Sc3AlN4 in R-3m by PET-MAD-S 1.6+D3(BJ) (machine-learned potential) => unit cell volume (hexagonal axes, 48 atoms) 497.8 Å³, volume per atom 10.37 Å³
Pb6ZnSe7 in R-3m by DFT (PBEsol) => volume of the unit cell (hexagonal axes, 42 atoms) 1125 Å³, volume per atom 26.79 Å³
molybdenum germanide (MoGe) in P2_13 by DFT (PBEsol) => cell volume V (Z = 4) 121.0 Å³, volume per atom 15.12 Å³
Ga2TiO4Se in C2 by r²SCAN+U+rVV10 => volume of the unit cell (128 atoms) 1704 Å³
Ti-Fe-Ir-Al compound TiFeIrAl in F-43m by hybrid DFT (HSE06) => cell volume 209.0 Å³, number of formula units Z 4, volume per atom 13.06 Å³
Ti2HfMoSi4 in Pmm2 by DFT (LDA) (remark: doubtful: it relaxed to a cell whose proportions differ from the given one's by over 8%) => unit-cell volume 116.9 Å³, number of atoms in the cell 8
Ga2NP in P3m1 by PET-OMat-S (machine-learned potential) => cell volume V (4 atoms) 64.49 Å³, volume per atom 16.12 Å³
CoNi5 in Cmmm by DFT (r2SCAN) => unit cell volume (Z = 2) 126.7 Å³
rock-salt ZnO in Fm-3m by DFT (r2SCAN) => unit-cell volume (8 atoms) 78.24 Å³
rocksalt ZrN by RPBE => unit cell volume 98.58 Å³, number of atoms in the cell 8
Cd2Zn3O5 in R3m by hybrid DFT (HSE06) => unit cell volume (hexagonal axes) 407.0 Å³, number of formula units Z 3, volume per atom 13.57 Å³
Na2VSi3O9 in R3 by PBE+U => volume of the conventional unit cell (hexagonal axes) 1211 Å³, number of formula units Z 6
Sr7Tl6Br2 in Cmmm by r²SCAN+rVV10 => cell volume V 992.4 Å³, number of atoms in the cell 30
O3-NaScO2 by DFT (r2SCAN) => cell volume (hexagonal axes) 140.5 Å³, number of atoms in the cell 12
ZrRh5Al4 in P4/mmm by DFT (r2SCAN) => cell volume V 140.5 Å³, number of formula units Z 1, volume per atom 14.05 Å³
Hg2Zn2STe3 in Pm by DFT (PBEsol) => volume of the unit cell 230.0 Å³, number of formula units Z 1